Compound	Space group	Method	Result
magnesium vanadium oxide Mg3V2O8	No. 64	r2SCAN meta-GGA	average on-site harmonic force constant for magnesium 160 N/m; average on-site harmonic force constant for vanadium 784 N/m; average on-site harmonic force constant for oxygen 254 N/m
Mn-Ni-Ru-Sn compound MnNiRuSn	No. 216	r2SCAN meta-GGA	modulus of the Mn atomic spin moment with SO coupling 3.81 Bohr magnetons; modulus of the Ni atomic spin moment with SO coupling 0.71 Bohr magnetons; modulus of the Ru atomic spin moment with SO coupling 0.51 Bohr magnetons; net spin magnetic moment including spin–orbit interaction 5.01 μB per formula unit